* Nb3Co4Sb4 (P-43m): PBE unit cell volume 209.4 Å³, number of atoms in the cell 11
* AsBiO₆Ru₂ (R3): MACE-MPA-0 (machine-learned potential) unit cell volume (hexagonal axes, 30 atoms) 383.7 Å³